Calculations on PtPd4Ca5 (#123) with DFT-r2SCAN yield a states at Fermi level with spin-orbit coupling of 0.29 per eV per atom. With r2SCAN + SOC, we obtain for conduction-band electrons in K2PtI6O18 (#148) (remark: The electrons are so heavy that they may hop rather than move in bands, which the calculation assumes) a Seebeck coefficient at 300 K (doping 1e+18 per cm³) of -760 μV/K, a Seebeck coefficient at 300 K (doping 1e+19 per cm³) of -562 μV/K, a Seebeck coefficient at 300 K (doping 1e+20 per cm³) of -364 μV/K and a Seebeck coefficient at 300 K (doping 1e+21 per cm³) of -164 μV/K. With DFT-PBEsol, we obtain for Sn2PbMgTe4 (#10) a lowest optical phonon at the zone centre (negative if imaginary) of 32.82 cm⁻¹. With r2SCAN+rVV10, we obtain for HgCuCsCl4 (#11) a field gradient's asymmetry (Cs) of 1, a quadrupole coupling size (Cs) of 0.190 MHz, a highest NQR line (Cs) of 0.036 MHz, a field gradient Vzz (Cu) of 8.53 ×10²¹ V/m² and a field gradient's asymmetry (Cu) of 0.47. With HSE06 + SOC, we obtain for electrons in Mg3Ti2O7 (Cmc21) a highest power factor over relaxation time (300 K) of 15 ×10¹⁰ W/(m K² s), a highest power factor over relaxation time (600 K) of 34 ×10¹⁰ W/(m K² s) and a highest power factor over relaxation time (900 K) of 42 ×10¹⁰ W/(m K² s). With r2SCAN+rVV10, we obtain for AuRb6H3Cl2 (#12) a field gradient Vzz (Cl) of 0.84 ×10²¹ V/m², a field gradient's asymmetry (Cl) of 0.01, a quadrupole coupling size (Cl) of 1.66 MHz and a highest NQR line (Cl) of 0.830 MHz. With PBEsol+DMFT at 600 K with a fixed double counting, we obtain for BiVZr2 (#140) (double counting: fixed, bands: pbesol, kelvin: 600) a magnetic ions' share of the states at the poorer edge of the gap by DMFT, taken as 0 if there is no gap or a wide band sets it of 0.00 %. With r2SCAN+rVV10, we obtain for a-HfO2–La2O3–Al2O3–ZrO2 (51.4 mol% HfO2, 21.5 mol% La2O3, 17.4 mol% Al2O3, 9.7 mol% ZrO2) (remark: a learned potential made the glass; this method failed its lab check; its conductivities tend to be low) a Allen-Feldman thermal conductivity (600 K) of 0.904 W/(m K). Calculations on SnKF5 (#15) with DFT-r2SCAN yield a field gradient Vzz (K) of -1.01 ×10²¹ V/m², a field gradient's asymmetry (K) of 0.94, a quadrupole coupling size (K) of 1.47 MHz, a highest NQR line (K) of 0.835 MHz, a field gradient Vzz (Sn) of 21.4 ×10²¹ V/m² and a field gradient's asymmetry (Sn) of 0.24. With HSE03, we obtain for ordered Hf0.25Ti0.75O2 (#12) a calculated band gap of 3.13 eV. With DFT-HSE06, we obtain for a (001) film of MnNi2 (about 11 Å thick ({100} on the underlying cubic axes)) a magnetic moment of 1.81 μB/atom. Calculations on Ti2ZrTe4 (#12) with r2SCAN + SOC yield an orbital moments (spins along [0.09 0 1], Ti) of -0.009 μB, an orbital moments (spins along b, Zr) of -0.009 μB and an orbital moments (spins along b, Ti) of -0.020 μB. Calculations on Mn on Te's site in TeO2 (Fdd2) with DFT-HSE06 yield a transition level above valence band (+2/+1) of 0.01 eV, a transition level below conduction band (+2/+1) of 4.39 eV, a transition level above valence band (+1/0) of 0.33 eV, a transition level below conduction band (+1/0) of 4.07 eV, a transition level above valence band (0/-1) of 1.04 eV and a transition level below conduction band (0/-1) of 3.36 eV. With DFT-HSE06, we obtain for Bi on Pb's site in β-PbO (Pbcm) (remark: further charges may be stable) a transition level above valence band (+1/0) of 2.96 eV and a transition level below conduction band (+1/0) of 0.00 eV. Calculations on K2Na2P2S6 (C2/m) with r2SCAN+rVV10 yield an electrons per atom (filled shells, K 3p) of 6.0, a band centre from the valence band top (filled shells, K 3p) of -13.13 eV, an electrons per atom (filled shells, P 3p) of 2.9, an electrons per atom (filled shells, S 3p) of 4.8 and a band centre from the valence band top (filled shells, S 3p) of -1.86 eV. With rigid-ion Morse (force field), we obtain for MgCaO2 (#59) a volume of 11.6 Å³/atom. Calculations on InMnCuTe3 (#8) with DFT-r2SCAN yield a mean spins with what they induce (Mn) of 4.92 μB. With DFT-r2SCAN, we obtain for Sr2Au3Zn5 (P-4m2) a permittivity at 633 nm (ε1) of -13 and a permittivity at 633 nm (ε2) of 16. Calculations on Ti21Y6C26 (#225) with DFT-r2SCAN (remark: the magnetic order is undecided) yield a largest atomic moment of 0.02 μB, a magnetisation of 0.02 T and a size of the spin polarisation at Fermi level of 9 %. Calculations on the (01-12) surface of Zr2VAl3 (R-3m) with DFT-PBEsol yield a surface energy of 2.09 J/m2. With DFT-r2SCAN, we obtain for Ag2Cu7Ca3 (#166) a width of hyperbolic range of 0.00 eV and a mean interband ε2 from 800 to 2500 nm of 46. With DFT-r2SCAN, we obtain for In12GeBi3 (P4/mmm) a shear modulus of 5.3 GPa, a Young's modulus of 15.2 GPa, a Poisson ratio of 0.44, a density of 7.92 g/cm³, a hydrostatic bulk modulus of 42.5 GPa and a universal anisotropy index of 1.2. With r2SCAN+rVV10, we obtain for Sr6Sb2N (#14) a states at the Fermi level of 0.46 per eV per atom. With DFT-r2SCAN, we obtain for Al4Au3RhLa2 (#115) a plasma frequency of 4.09 eV, a rms Fermi velocity of 4.85 ×10⁵ m/s, a resistivity times mean free path of 15.0 ×10⁻¹⁶ Ω m², a lowest plasma frequency of 2.33 eV, a highest plasma frequency of 4.73 eV and a resistivity times mean free path along best axis of 11.1 ×10⁻¹⁶ Ω m². With DFT-r2SCAN, we obtain for Ga3AuY2 (#69) a colour CIELAB (L*) of 75, a colour CIELAB (a*) of 5, a colour CIELAB (b*) of 4 and a colour CIELAB (C*) of 7. With r2SCAN with HSE06 band edges, we obtain for the point defect O(i) in scheelite-type VYO4 (at the chemical potential limit most favorable to the defect) a formation energy with Fermi level in mid gap of 2.94 eV. Calculations on Fe4ZnMgO8 (#160) with r2SCAN+U yield a bulk over shear modulus of 2.33, a longitudinal sound speed of 7.65 km/s, a transverse sound speed of 4.00 km/s, a mean sound speed of 4.48 km/s, a Debye temperature of 606 K and a minimum lattice thermal conductivity of 1.8 W/(m K). With r2SCAN+rVV10, we obtain for KGaPaCl6 (P-31c) a formation energy of -1.96 eV/atom. Calculations on Ni3Rh (I4/mmm) with DFT-r2SCAN yield a site moments (Rh) of 0.86 μB. With PBEsol+DMFT at 600 K with a fixed double counting, paramagnetic, we obtain for Co2NbB4 (#71) a paramagnet's gap by DMFT of 0.0 eV, a mass enhancement by DMFT of 1.27, an electronic heat capacity coefficient γ by DMFT, per formula unit of 6.0 mJ/(mol K²), a largest instantaneous local moment along one axis by DMFT of 1.67 μB and a paramagnet's largest lasting local moment along one axis by DMFT of 0.11 μB. Calculations on Al2Zr5Sc (#123) with DFT-r2SCAN yield a formation energy of -0.29 eV/atom. With DFT-PBEsol, we obtain for TlScSe2O8 (#164) an electron effective mass of 0.62 m_e.